Computed values

r2SCAN+U+rVV10 predicts that cobalt(II) hexafluoroantimonate [P-1, no. 2] has an absolute local spin moment on Co including SOC of 2.66 μ_B.

HSE06+SOC gives conduction electrons in BaO11P2Ta2 [R-3m, no. 166] an absolute Seebeck coefficient S(T = 900 K) at doping level N = 1e+18 cm⁻³ of -706 μV/K, an absolute Seebeck coefficient S(T = 900 K) at doping level N = 1e+19 cm⁻³ of -508 μV/K, an absolute Seebeck coefficient S(T = 900 K) at doping level N = 1e+20 cm⁻³ of -318 μV/K and an absolute Seebeck coefficient S(T = 900 K) at doping level N = 1e+21 cm⁻³ of -174 μV/K.

r2SCAN+rVV10 with HSE06 band edges gives a Cu(111) contact to BeSe(111)A, coincidence cell 3 (remark: this method failed a lab check: a barrier's change between two metals on one substrate) an n-type barrier height of 1.60 eV and a p-type barrier height of 1.73 eV.

DFT (r2SCAN) gives GeZr3 [P42/n, no. 86] a minimum zirconium–germanium bond distance d_min of 2.78 Å.